Calculated properties

[DFT-r2SCAN] hexagonal Mg3Ir2In3 intermetallic (space group P-62m, no. 189), 193Ir Mössbauer spectrum: isomer shift against Ir metal (Ir) = -0.12 mm/s
[DFT-r2SCAN] tetragonal Ba3Ir2Zn7 intermetallic (space group I4/mmm, no. 139), 193Ir Mössbauer spectrum: isomer shift against Ir metal (Ir) = 0.50 mm/s
[DFT-r2SCAN] cubic NbMnRuIr intermetallic (space group F-43m, no. 216), 193Ir Mössbauer spectrum: isomer shift against Ir metal (Ir) = 0.88 mm/s, quadrupole splitting (Ir) = 0.00 mm/s
[DFT-r2SCAN] tetragonal IrCaPN (space group P4/nmm, no. 129), 193Ir Mössbauer spectrum: isomer shift against Ir metal (Ir) = -0.47 mm/s
[DFT-r2SCAN] orthorhombic lutetium cobalt iridium boride (LuCoIr2B2) (space group Cmmm, no. 65), 193Ir Mössbauer spectrum: isomer shift against Ir metal (Ir) = 0.20 mm/s
[DFT-r2SCAN] monoclinic barium palladium iridium oxide (Ba2PdIrO6) (space group C2/m, no. 12), 193Ir Mössbauer spectrum: isomer shift against Ir metal (Ir) = -0.53 mm/s
[DFT-r2SCAN] cubic TiRhIrIn intermetallic (space group F-43m, no. 216), 193Ir Mössbauer spectrum: isomer shift against Ir metal (Ir) = 0.06 mm/s, quadrupole splitting (Ir) = 0.00 mm/s
[DFT-r2SCAN] tetragonal WMnIr2 intermetallic (space group P4/mmm, no. 123), 193Ir Mössbauer spectrum: isomer shift against Ir metal (Ir) = 0.88 mm/s